DFT results

GaPSeS3 (space group P1), Se vacancy, in the growth that favours it most; r2SCAN with HSE06 band edges; defect formation energy ΔH_D,q (q = +2, E_F = E_V): 0.08 eV; defect formation energy ΔH_D,q (q = +1, E_F = E_V): 0.68 eV; defect formation energy ΔH_D,q (q = 0, E_F = E_V): 1.51 eV; defect formation energy ΔH_D,q (q = -1, E_F = E_V): 3.55 eV; defect formation energy ΔH_D,q (q = -2, E_F = E_V): 5.85 eV
orthorhombic La₄Pt₃Ag (space group #25); DFT (r2SCAN); enthalpy of formation: -1.02 eV atom⁻¹
Ti4ZnGa5 (space group P4/m); DFT (r2SCAN); 11 component of the elastic stiffness tensor in Voigt notation: 208 GPa; 12 component of the elastic stiffness tensor in Voigt notation: 65.9 GPa; 13 component of the elastic stiffness tensor in Voigt notation: 82.6 GPa; 33 component of the elastic stiffness tensor in Voigt notation: 190 GPa; 44 component of the elastic stiffness tensor in Voigt notation: 107 GPa; 66 component of the elastic stiffness tensor in Voigt notation: 69.4 GPa
RuPdZnGa (space group F-43m); DFT-PBEsol; lowest zone-center optical phonon frequency (negative if imaginary): 180.0 cm⁻¹; electron-phonon coupling constant λ: 0.107; electronic mean free path ℓ at 300 K: 27.36 nm
monoclinic Lu₂WO₆ (space group #13), F_O center, Wyckoff site 4g, x = 0.01, y = 0.14, z = 0.89; r2SCAN with HSE06 band edges (remark: further charges may be stable); trap level E_t − E_v (0/+): 3.56 eV; trap depth E_c − E_t (0/+): 1.16 eV
In2GaF5 (space group C2/c); r2SCAN and r2SCAN+rVV10; maximum polar LO phonon wavenumber: 594 cm⁻¹
alpha-LaS₂; HSE06 + SOC; intrinsic charge-carrier density (n_i, 900 K): 2e+16 per cm³
orthorhombic Cs₂Ag₂ZrTe₄ (space group #21); r2SCAN+rVV10; compression modulus: 23 GPa